Crystal	Symmetry	Functional	net magnetic moment μ [μB/atom]
Na2Ti2TeO8	Pnnm	r2SCAN+rVV10	0.00